Simulation summary

Calculations on rhombohedral TiNb3O6 (11-20) on a cubic Si (111) substrate, fit 2 with r²SCAN+rVV10 yield a d_min (film–substrate) of 1.69 Å.

With r²SCAN+rVV10, we obtain for cubic BaF2 (111) on a SiO2 (110) (I-42d) substrate a d_min (film–substrate) of 1.62 Å.

Calculations on P63/mmc Ru(0001) on P63/mmc CaIn2P2(0001) with r²SCAN+rVV10 yield a d_min (film–substrate) of 2.62 Å and an interface dipole Δ of 0.51 eV.

Calculations on Pa-3 CuS2(100) on Pbam PbZrO3(001) with r²SCAN+rVV10 yield a d_min (film–substrate) of 2.82 Å and an interface dipole Δ of -0.0370 eV.

Calculations on cubic ZnGa2O4 (100) on a cubic GeTe (100) substrate with r²SCAN+rVV10 yield a d_min (film–substrate) of 1.89 Å and an interface dipole Δ of 0.81 eV.

Calculations on cubic YZn (111) on a rhombohedral Sb2Te3 (0001) substrate with r²SCAN+rVV10 yield a d_min (film–substrate) of 2.61 Å and an interface dipole Δ of -2.04 eV.

With r²SCAN+rVV10, we obtain for orthorhombic CaNb2O4 (100) on a cubic GaAs (110) substrate a d_min (film–substrate) of 2.59 Å.

With r²SCAN+rVV10, we obtain for trigonal SiO2 (10-11) on a cubic CsF (110) substrate, fit 2 a d_min (film–substrate) of 1.59 Å.

With r²SCAN+rVV10, we obtain for body-centered tetragonal In (101) on a cubic ZnAl2O4 (111) substrate a d_min (film–substrate) of 2.24 Å.

Calculations on pyrochlore Bi2Ru2O7 (111) on an orthorhombic K2Se3 (110) substrate with r²SCAN+rVV10 yield a d_min (film–substrate) of 2.44 Å and an interface dipole Δ of 0.342 eV.

With r²SCAN+rVV10, we obtain for cubic LaPt2 (100) on a cubic InP (100) substrate a d_min (film–substrate) of 2.57 Å and an interface dipole Δ of -1.56 eV.

Calculations on fcc Rh (100) on an orthorhombic Ta3N5 (110) substrate with r²SCAN+rVV10 yield a d_min (film–substrate) of 1.94 Å and an interface dipole Δ of 0.46 eV.